{"formula": "Ag2PbSnSe4", "sg": "No. 82", "xc": "PBE+D3(BJ)", "unit cell volume [Å³]": 489.6, "number of formula units Z": 2}
{"formula": "HfPtGe", "sg": "P-62m", "xc": "vdW-DF2", "unit cell volume [Å³]": 168.1, "number of formula units Z": 3}
{"formula": "HfN", "sg": "P63mc", "xc": "DFT (LDA)", "unit cell volume [Å³]": 56.32, "number of formula units Z": 2}
{"formula": "KSr2NpBr8", "sg": "P2/m", "xc": "r2SCAN+U", "unit cell volume [Å³]": 463.1, "number of atoms in the cell": 12}
{"formula": "HfZr4N5", "sg": "No. 87", "xc": "PET-MAD-S 1.6 (machine-learned potential)", "unit cell volume [Å³]": 241.2, "number of atoms in the cell": 20}
{"formula": "CuIr", "sg": "No. 123", "xc": "DFT-r2SCAN", "unit cell volume [Å³]": 26.29, "number of formula units Z": 1}
{"formula": "CdSnAsSb", "sg": "No. 8", "xc": "DFT-r2SCAN", "unit cell volume (8 atoms) [Å³]": 253.3}
{"formula": "CoSbF6", "sg": "No. 2", "xc": "r2SCAN+U+rVV10", "unit cell volume (Z = 4) [Å³]": 421.8}